| formula | space group | case | measured | functional | remark | result |
|---|---|---|---|---|---|---|
| ScHfCu4 | P4/mmm | - | - | r2SCAN | - | reflectivity for light of wavelength 450 nm 50 %; reflectivity for light of wavelength 550 nm 50 %; reflectivity for light of wavelength 633 nm 50 %; reflectivity for light of wavelength 650 nm 50 % |
| ilmenite sodium niobate | - | - | NaNbO3 (rhombic, Pbcm): formation enthalpy = -1325 kJ/mol, or -2.747 eV/atom (298 K) | r2SCAN | - | formation enthalpy -2.7 eV atom⁻¹ |
| NiPt2Cu5 | Pbam | - | - | r2SCAN | - | V/N 12 A^3/atom |
| Ti4V9 | R-3m | - | - | r2SCAN | - | average partial charge on titanium by Bader partitioning 0.98 e; average partial charge on vanadium by Bader partitioning -0.43 e |
| SrZn2AlSi | Imm2 | - | - | r2SCAN | - | V/N 20 A^3/atom |
| cubic SrTl (110)/trigonal CaZn2P2 (10-11) junction | - | - | - | r2SCAN+rVV10 | this method failed a lab check: work of separation | work per unit area to separate the interface into two free surfaces 0.821 J/m² |
| ZnSnSbP | Cc | at 600 K | - | r2SCAN+rVV10 | - | intragrain lattice thermal conductivity along a for a grain size of 100 nm 3.3 W m⁻¹ K⁻¹; intragranular κ_lat along the b axis (grain size 100 nm) 3.2 W m⁻¹ K⁻¹; κ_L along c in a single 100 nm grain 3.2 W m⁻¹ K⁻¹ |
| Sc2B2C | R-3m | spin-orbit: if heavy | - | isotropic Eliashberg theory in r2SCAN | - | isotropic Eliashberg T_c 0.5 K |
| CaLa2YIr | P4/mmm | - | - | r2SCAN | - | color coordinate L* 78; colour parameter a* -1; color parameter b* 6; C* (CIELAB color) 6 |
| Sc3NbNi8 | R3m | - | - | r2SCAN | - | formation enthalpy -0.4 eV atom⁻¹ |
| TcRh6Sn | P4/mmm | - | - | r2SCAN | - | main component V_zz of the EFG tensor at Tc 1.24 ×10²¹ V/m²; Tc-site field-gradient asymmetry parameter 0.00; Tc quadrupolar coupling magnitude 3.86 MHz; highest ν_NQR(Tc) 0.643 MHz; main component V_zz of the EFG tensor at Sn 2.66 ×10²¹ V/m²; Sn-site field-gradient asymmetry parameter 0.00 |
| La5Sn4 | C2/m | - | - | r2SCAN | - | magnetisation μ_0M 0.014 T; spin polarization ratio at the Fermi level -3 % |
| BaAg2Se2 | C2/c | - | - | r2SCAN+rVV10 | - | conduction-band effective mass along b 0.17 m0; electron effective mass at 5° from the normal to the bc plane 0.28 m0; effective electron mass at 5° to the c direction 0.63 m0 |
| Y3Co6Al2 | Im-3m | double counting: fixed, bands: r2scan, kelvin: 600 | - | r2SCAN+DMFT at 600 K with a fixed double counting, paramagnetic | - | paramagnetic DMFT band gap 0.0 eV; maximum persistent local magnetic moment along one axis in the paramagnetic state (DMFT) 0.35 Bohr magnetons; largest instantaneous local magnetic moment along one axis from DMFT 1.44 Bohr magnetons |
| Ta4NbC5 | - | thin (001)-oriented layer, about 9 Å thick, with V for the outermost Ta | - | PBEsol | - | mean density of states in a window of roughly ±0.2 eV centred on E_F 0.547 states/eV per atom |
| Ni3Cu2 | R-3m | (10-11) facet, 6.4 Å film | - | optB88-vdW | - | total magnetic moment per atom 0.4 μ_B/atom |